Calculated properties

CsK$_{2}$Na$_{2}$H$_{5}$ (C2/m, monoclinic) was studied in LDA, where its unit cell volume equals 371.4 Å³ and its number of formula units Z equals 2. Within HSE06, CsScS$_{2}$ (P6$_{3}$/mmc, hexagonal) is found to have a unit cell volume of 206.3 Å³ and a number of formula units Z of 2. Within PBE+D3(BJ), TiReS$_{3}$Se (P3m1, trigonal) is found to have a unit cell volume (6 atoms) of 110.7 Å³. RuNi$_{6}$Al (P4/mmm, tetragonal) was studied in PBE, where its unit cell volume equals 92.66 Å³ and its number of atoms in the cell equals 8. Within HISS, TaAu$_{3}$ (Fm$\bar{3}$m, cubic) is found to have a unit cell volume of 273.5 Å³ and a number of formula units Z of 4. LaScAl$_{2}$O$_{6}$ (Fm$\bar{3}$m, cubic) was studied in r2SCAN, where its unit cell volume equals 407.0 Å³ and its number of formula units Z equals 4. Within PET-OMat-S (machine-learned potential), Ti$_{2}$ZrNi$_{4}$Sb$_{4}$ (I$\bar{4}$2m, tetragonal) is found to have a unit cell volume of 423.0 Å³ and a number of atoms in the cell of 22. Within r2SCAN+rVV10, Ag$_{3}$Sn$_{4}$Se$_{8}$ (C2/m, monoclinic) is found to have a unit cell volume (30 atoms) of 718.5 Å³.